First-principles data

[PBEsol] Sn2HgZn2Se5 [R3m]: unit cell volume (hexagonal axes) = 840.5 Å³, number of atoms in the cell = 30
[r2SCAN] CaMg5P4 (calcium magnesium phosphide) [P-3m1, trigonal]: unit cell volume (10 atoms) = 204.8 Å³
[HSE06] Ca2Se2Te [I4/mmm, tetragonal]: unit cell volume (Z = 2) = 278.2 Å³
[PBE] Mn-Au-In compound Mn2AuIn [P4/mmm, tetragonal]: unit cell volume = 69.12 Å³, number of atoms in the cell = 4, volume per atom = 17.28 Å³
[rVV10] C16H16N2Te4 [P-1, triclinic]: unit-cell volume = 463.1 Å³, number of formula units Z = 1
[PET-MAD-S 1.6 (machine-learned potential)] ScTaN2 (scandium tantalum nitride) [P6_3/mmc, hexagonal]: conventional cell volume = 85.85 Å³, number of atoms in the cell = 8
[PBE+D4] strontium nitride chloride [R-3m, rhombohedral]: cell volume (hexagonal axes, 12 atoms) = 276.5 Å³
[PBEsol] PdAuCu2In4Sn8 [C2/m]: cell volume V (Z = 2) = 763.2 Å³
[MACE-MPA-0 (machine-learned potential)] Ge2O8SiSn [C2/m, monoclinic]: unit cell volume = 238.0 Å³, number of formula units Z = 2
[PBE+D3] tetragonal gadolinium dicarbide: unit-cell volume = 84.84 Å³, number of formula units Z = 2
[r2SCAN] C2NTaTi2 [P3m1, trigonal]: unit-cell volume = 61.99 Å³, number of formula units Z = 1, volume per atom = 10.33 Å³
[r²SCAN+rVV10] KN2Sb [I-42d, tetragonal]: conventional cell volume = 277.8 Å³, number of formula units Z = 4, volume per atom = 17.36 Å³
[optB88-vdW] mercurous iodide [I4/mmm, tetragonal]: conventional cell volume = 338.0 Å³, number of atoms in the cell = 8
[PET-OMAD-S (machine-learned potential)] titanium aluminum carbide 312 MAX phase: volume of the conventional unit cell (Z = 2) = 149.1 Å³, volume per atom = 12.42 Å³
[optB88-vdW] ordered TiPtNiIn0.5Al0.5 [P-4m2, tetragonal]: volume of the unit cell (8 atoms) = 119.7 Å³, volume per atom = 14.96 Å³
[PET-MAD-S 1.6 (machine-learned potential)] WV3As4 [P-3m1]: cell volume = 122.0 Å³, number of formula units Z = 1, volume per atom = 15.25 Å³
[HSE06] Pb4ZnSe5 [R-3m]: unit cell volume (hexagonal axes) = 810.7 Å³, number of atoms in the cell = 30
[PET-OMat-S+D3(BJ) (machine-learned potential)] InAlO3 (indium aluminum oxide) [P6_3/mmc, hexagonal]: cell volume V (10 atoms) = 110.5 Å³
[r²SCAN+D3(BJ)] titanium triselenide [P2_1/m, monoclinic]: volume of the unit cell (8 atoms) = 172.4 Å³
[HSEsol] CsTaSe3 (cesium tantalum selenide) [P6_3/mmc, hexagonal]: conventional cell volume (10 atoms) = 295.8 Å³
[PET-OMat-S (machine-learned potential)] Y2N (yttrium nitride) [R-3m, rhombohedral]: cell volume V (hexagonal axes, 9 atoms) = 188.2 Å³
[HSE06+D3] beryllium polonide [F-43m, cubic]: cell volume (Z = 4) = 188.9 Å³
[PBE] YOs2P2 (yttrium osmium phosphide) [I4/mmm, tetragonal]: volume of the conventional unit cell (Z = 2) = 160.3 Å³
[r2SCAN] ordered TiIn0.8Ga0.2 [P4/mmm, tetragonal]: volume of the conventional unit cell = 184.2 Å³, number of atoms in the cell = 10
[PBE+D3(BJ)] hexagonal germanium dioxide: unit cell volume = 121.9 Å³, number of formula units Z = 3
[PET-MAD-S 1.6 (machine-learned potential)] AlAs2GaIn2Sb2 [Pmm2, orthorhombic]: cell volume V = 229.2 Å³, number of formula units Z = 1, volume per atom = 28.64 Å³
[r2SCAN] Hf4IrNi3 [R-3m]: unit cell volume (hexagonal axes) = 389.4 Å³, number of formula units Z = 3, volume per atom = 16.23 Å³
[r2SCAN] BBi2In [R3m, rhombohedral]: volume of the conventional unit cell (hexagonal axes, 12 atoms) = 328.6 Å³, volume per atom = 27.38 Å³
[r²SCAN+rVV10] GeTeZr [P4/nmm, tetragonal]: unit-cell volume = 135.7 Å³, number of formula units Z = 2, volume per atom = 22.62 Å³
[EAM (force field)] Mg-Pd-Co compound Mg5Pd4Co [P4/mmm, tetragonal]: unit cell volume (Z = 1) = 177.5 Å³
[r2SCAN] Ca2LaMoO5N [Cmc21]: unit cell volume = 612.0 Å³, number of atoms in the cell = 40, volume per atom = 15.30 Å³
[r²SCAN+D4] Cl5OPS [P1, triclinic]: volume of the unit cell (8 atoms) = 206.4 Å³